Computed values

orthorhombic Ni₂ZrHf (Amm2) was studied in vdW-DF-cx, where its volume of the unit cell equals 127.9 Å³ and its number of formula units Z equals 2.
rhombohedral InScCO (R3̄m) was studied in DFT (PBEsol), where its volume of the unit cell (hexagonal axes, Z = 6) equals 328.9 Å³.
monoclinic Sn₂In₂Mg₅ (C2/m) was studied in DFT (r2SCAN), where its volume of the unit cell equals 433.4 Å³ and its number of atoms in the cell equals 18.
orthorhombic MnCs₂S₂ (Ibam) was studied in DFT (r2SCAN), where its volume of the unit cell (20 atoms) equals 658.2 Å³.
rhombohedral Zn₁₇Ti₂ (R3̄m) was studied in DFT (r2SCAN), where its volume of the unit cell (hexagonal axes) equals 820.2 Å³, its number of formula units Z equals 3 and its volume per atom equals 14.39 Å³.
wurtzite-stannite Cu₂MgSiSe₄ was studied in PET-OMat-S (machine-learned potential), where its volume of the unit cell (Z = 2) equals 360.0 Å³.
orthorhombic AlGa₄P₃As₂ (Imm2) was studied in PET-OMAD-S (machine-learned potential), where its volume of the unit cell equals 423.4 Å³, its number of formula units Z equals 2 and its volume per atom equals 21.17 Å³.
hexagonal In₄AuPdLa₁₂ (P6̄2m) was studied in DFT (r2SCAN), where its volume of the unit cell equals 577.1 Å³ and its number of atoms in the cell equals 18.